Simulation summary

compound	symmetry	theory	remark	result
YMnFeSi2	C2	GGA-PBEsol	-	volume of the conventional unit cell 445.2 Å³; number of formula units Z 6; volume per atom 14.84 Å³
ZnTi4N2S	P-6m2	r²SCAN	-	unit cell volume 100.5 Å³; number of atoms in the cell 8
Ti2Rh2BiAs	P-4m2	r²SCAN	-	cell volume V (Z = 1) 110.6 Å³
Pd4Ag	Immm	GGA-PBEsol	-	volume of the unit cell 149.3 Å³; number of formula units Z 2
L12 FeNi3	Pm-3m	r²SCAN	-	volume of the conventional unit cell 43.32 Å³; number of atoms in the cell 4
In2GaB2N5	Cm	PET-MAD-S 1.6 (machine-learned potential)	-	volume of the unit cell (Z = 2) 202.8 Å³; volume per atom 10.14 Å³
BaSr3Zn2As2Sb2	Pm	HSE06	-	cell volume (10 atoms) 324.1 Å³; volume per atom 32.41 Å³
CeMg2Si2-type BaPd2As2	-	r²SCAN	-	unit cell volume (Z = 1) 111.3 Å³
Bi2CoFeO6	P4mm	r²SCAN	-	unit cell volume (Z = 1) 131.2 Å³; volume per atom 13.12 Å³
Mg3Cd3S3Te2Se	P31m	GGA-PBE	-	cell volume V (12 atoms) 341.7 Å³
Li3V5O8	R-3m	r2SCAN+U	-	unit-cell volume (hexagonal axes) 441.1 Å³; number of atoms in the cell 48
TaW2Cr	Imm2	HSE06	-	conventional cell volume (8 atoms) 121.9 Å³; volume per atom 15.24 Å³
MgMnRu2	R-3m	HSE06	doubtful	unit cell volume (hexagonal axes, Z = 3) 172.8 Å³; volume per atom 14.40 Å³
Hg5S3Te2	Imm2	GGA-PBEsol	-	unit cell volume 572.9 Å³; number of formula units Z 2
BaSrHfSnO6	F-43m	r²SCAN	-	cell volume V 560.0 Å³; number of atoms in the cell 40
SrAg2S2	P-3m1	r²SCAN	-	unit cell volume (Z = 1) 111.5 Å³
Er2Fe17C	C2/m	GGA-PBE	-	cell volume V 515.6 Å³; number of formula units Z 2; volume per atom 12.89 Å³
Rb2BeTiO4	Cm	r2SCAN+rVV10	-	unit cell volume (16 atoms) 238.2 Å³
HgCdO2	C2/m	r2SCAN+rVV10	-	conventional cell volume 120.3 Å³; number of formula units Z 2
C2H5N7O4	P21/c	HSE06+D3(BJ)	-	unit cell volume (72 atoms) 690.1 Å³
low cristobalite (silica)	-	CHGNet 0.3.0 (machine-learned potential)	-	cell volume 186.5 Å³; number of formula units Z 4
TiSiC2	P63mc	GGA-PBE	-	volume of the conventional unit cell 94.46 Å³; number of atoms in the cell 8
Sn(OH)Br	I-4	r2SCAN+rVV10	-	cell volume (Z = 8) 632.0 Å³
In2PAs	R-3m	GFN1-xTB (tight binding)	-	cell volume (hexagonal axes) 235.5 Å³; number of atoms in the cell 12
NaSr4	P63/mmc	r2SCAN+rVV10	-	cell volume (Z = 2) 529.2 Å³
Heusler LiAg2Sn	Fm-3m	LDA	-	unit cell volume 273.9 Å³; number of formula units Z 4; volume per atom 17.12 Å³
Sr2ZnO2I2	C2/m	r2SCAN+D3(BJ)-ATM	-	unit-cell volume (14 atoms) 343.1 Å³
TiPdGe	Pnma	r²SCAN	-	unit cell volume 185.6 Å³; number of atoms in the cell 12
red bronze KMo3O9	-	PBE0	-	unit cell volume 743.1 Å³; number of atoms in the cell 52
RuRe2O6	P21/c	r²SCAN	-	volume of the unit cell 384.8 Å³; number of atoms in the cell 36
FrPtF6	R-3m	r2SCAN-L	-	volume of the conventional unit cell (hexagonal axes, 24 atoms) 439.6 Å³
CoCd4Po5	I-4	r2SCAN+rVV10	-	unit cell volume 714.4 Å³; number of formula units Z 2